With r²SCAN+rVV10, we obtain for Cs₂ThCl₆ (cesium thorium chloride) (P3̄m1, #164) an in-plane (ab) hole effective mass of 4.6 m0 and a c-axis hole mass mh,c of 2.8 m0.
With r2SCAN, we obtain for BaCl2F8 (I-4) a c-axis hole mass mh,c of 16 m0.